DFT results

Task: estimate the r2SCAN-L result for HfTi<sub>5</sub>Nb<sub>2</sub>N<sub>8</sub> (I4/mmm, No. 139).
Answer: density of states within about 0.4 eV of the Fermi energy 0.456 states/eV per atom

Q: What does r2SCAN give for H<sub>i</sub><sup>×</sup> in Ag<sub>2</sub>SnGeTe<sub>4</sub> (Fmm2, No. 42) (simulation box of 32 atoms)?
A: The density of states within about 0.4 eV of the Fermi energy is 0.197 states/eV per atom.

Task: estimate the PBEsol result for CrRu<sub>2</sub>In (R-3m, No. 166) (remark: not the ground state).
Answer: density of states within about 0.4 eV of the Fermi energy 1.015 states/eV per atom and largest local spin magnetic moment μ<sub>spin</sub> 1.618 μ_B

Q: What does PBEsol give for Co<sub>5</sub>Te<sub>8</sub> (C2/m, No. 12)?
A: The density of states within about 0.4 eV of the Fermi energy is 0.638 states/eV per atom and the spin polarization ratio near the Fermi energy is -9.44 %.